Computed values

SnPd₂Se₃ [P3̄m1, no. 164]
functional: r2SCAN, intrinsic part, bands filled at 300 K
r2SCAN spin Hall conductivity with spin polarization parallel to the spin current: 141 ħ/e S/cm
σ_SH (r2SCAN): 412 ħ/e S/cm